We ran SCAN on RuCuAl [P4/nmm] (remark: doubtful: it includes the strain energy of another functional's geometry) and found that its formation energy is -0.37 eV per atom.
When V$_3$Te$_2$ [I4/mmm, tetragonal] is calculated with DFT (LDA), the formation energy is -0.22 eV per atom.
We ran DFT-PBEsol on the (100) surface plane of Au$_3$Sn$_4$ [C2/m, monoclinic] (7.5 Å film) and found that its surface energy is 0.85 J/m².
We ran DFT-r2SCAN on the (20$\bar{1}$) surface plane of CaCrOTe$_2$ [C2/m, monoclinic] (terminated by a half layer of Cr over Te) and found that its moment within spheres of topmost atoms (Cr) is 1.69 μB.
When PtSn(10$\bar{1}$1) deposited on ZnTe(100) is calculated with r²SCAN+rVV10, the shortest distance across is 2.50 Å and the interface dipole is 0.668 eV.
We ran DFT-r2SCAN on HfCu$_4$Pt [F$\bar{4}$3m, cubic] and found that its lowest optical phonon at the zone centre (negative if imaginary) is 103.3 cm⁻¹.
We ran DFT-PBEsol on Sc$_2$Ni$_3$Si [P6$_3$/mmc, hexagonal] and found that its density of states within about 0.4 eV of the Fermi level is 0.609 states/eV per atom, its shear modulus (Hill average) is 83.85 GPa, its Young's modulus (Hill average) is 213.7 GPa, its elastic constant C11 is 293.6 GPa, its elastic constant C12 is 81.15 GPa and its elastic constant C13 is 91.21 GPa.
We ran DFT-r2SCAN on Y$_3$ZrAl$_8$ [P3m1, trigonal] and found that its shear modulus is 74.6 GPa, its Young's modulus is 176 GPa, its Poisson ratio is 0.18, its density is 4.07 g/cm³, its hydrostatic bulk modulus is 92.1 GPa and its universal anisotropy index is 0.05.
When Sr$_5$CaO$_6$ [C2/m, monoclinic] (at 300 K) is calculated with DFT-r2SCAN, the lattice thermal conductivity (a) is 6.9 W/(m K), the lattice thermal conductivity (b) is 6.7 W/(m K) and the lattice thermal conductivity (c) is 6.6 W/(m K).
We ran r²SCAN+U on double perovskite La$_2$NiIrO$_6$ and found that its bulk modulus is 172 GPa.
When La$_2$AgZn [P4/mmm, tetragonal] is calculated with DFT-r2SCAN, the volume is 27.1 Å³ per atom.
We ran r²SCAN with HSE06 band edges on Al on N's site in ScAlN2 [Pmc21] (site 2a at 0 0.18 0.56, in the growth that favours it most) (remark: further charges may be stable) and found that its formation energy with Fermi level at valence band top (charge +4) is -5.01 eV, its formation energy with Fermi level at valence band top (charge +3) is -3.33 eV, its formation energy with Fermi level at valence band top (charge +2) is -0.95 eV, its formation energy with Fermi level at valence band top (charge +1) is 2.16 eV, its formation energy with Fermi level at valence band top (charge 0) is 4.96 eV and its formation energy with Fermi level at valence band top (charge -1) is 8.13 eV.
When Sm substituting for K (Sm$_{K}$) in K$_2$MgH$_4$ [I4/mmm, tetragonal] is calculated with DFT-HSE06 (remark: 4f levels left out), the transition level above valence band (+2/+1) is 3.56 eV, the transition level below conduction band (+2/+1) is 0.95 eV, the transition level above valence band (+1/0) is 3.96 eV and the transition level below conduction band (+1/0) is 0.55 eV.
We ran r²SCAN+rVV10 on Cs3TaSe4 [Pnma] (at 300 K) and found that its lattice thermal conductivity (a) is 0.23 W/(m K), its lattice thermal conductivity (b) is 0.24 W/(m K) and its lattice thermal conductivity (c) is 0.21 W/(m K).
When Cl substituting for Se (Cl$_{Se}$) (next to 1 Si and 1 Sn) in SnGe$_2$SiSe$_8$ [P2, monoclinic] (1 in 16) is calculated with DFT-HSE06, the calculated widest gap near the Fermi level is 0.941 eV, the calculated gap between filled and empty levels is 0.941 eV, the net spin moment of the cell is 1 μB and the largest spin moment on one atom is 0.219 μB.
We ran r²SCAN+SOC on Mn$_2$CrAl [P4/mmm, tetragonal] and found that its magnetic anisotropy constant is 0.052 MJ/m³, its magnetic anisotropy energy is 0.0062 meV per magnetic atom, its magnetic anisotropy field is 0.16 T, its magnetic hardness parameter is 0.30, its bound on the energy product is 85 kJ/m³ and its spin magnetisation is 0.84 T.
We ran DFT-PBEsol on CaZr2Ni2 [I4/mmm] and found that its density of states within about 0.2 eV of the Fermi level is 0.568 states/eV per atom, its shear modulus (Hill average) is 36.17 GPa, its Young's modulus (Hill average) is 96.02 GPa, its elastic constant C11 is 160.7 GPa, its elastic constant C12 is 60.61 GPa and its elastic constant C13 is 75.27 GPa.
When Hf$_5$Ge$_3$ [P6$_3$/mcm, hexagonal] is calculated with DFT-r2SCAN, the work of adhesion to sapphire(0001) by r2SCAN is 2.52 J/m².
When the (001) surface of MnCoGa [I4mm] (ending in Mn over Co) is calculated with DFT-r2SCAN, the work function is 3.53 eV.
When MnIr$_4$Al$_5$ [P4/mmm, tetragonal] is calculated with DFT-r2SCAN, the sizes of spin moments (with spin-orbit coupling, Mn) is 3.03 μB.
When Y2Sc [C2/m] is calculated with DFT-r2SCAN, the resistivity times mean free path along worst axis is 72.0 ×10⁻¹⁶ Ω m².
When Ba$_2$AlSi [Amm2, orthorhombic] is calculated with DFT-r2SCAN, the mean Bader basin volume (Ba) is 33.0 Å³, the mean Bader basin volume (Al) is 30.4 Å³ and the mean Bader basin volume (Si) is 42.8 Å³.
We ran DFT-r2SCAN on Ag$_{i}$ migration in α-quartz silicon(IV) oxide (q = +1) (remark: this method missed its lab check) and found that its migration barrier (along [0 0 1]) is 0.07 eV.
We ran DFT-r2SCAN on AuGaHfO$_3$ [C2/c, monoclinic] and found that its magnetic moment is 0.00 μB per atom.